Computed values

At the r²SCAN+U level, AlNiO4Sc in P4122 shows a total spin moment of 0.00 μB per formula unit.
According to r²SCAN+rVV10, As7Hg7P6W in R3 has a total spin moment of 0.00 μB per formula unit.
At the DFT-r2SCAN level, O2RbY in R-3m shows a total spin moment of 0.00 μB per formula unit.
According to DFT (LDA), vanadium(IV) oxychloride in C2/m (remark: another spin order may be lower) has a total spin moment of 1.0 μB per formula unit.